First-principles data

Within r2SCAN + spin-orbit coupling, conduction-band electrons in Sc<sub>2</sub>O<sub>2</sub>S (scandium oxysulfide) in P6<sub>3</sub>/mmc is found to have a maximum PF/τ at room temperature of 7.8 ×10¹⁰ W/(m K² s), a maximum PF/τ at 600 K of 21 ×10¹⁰ W/(m K² s) and a maximum PF/τ at 900 K of 35 ×10¹⁰ W/(m K² s).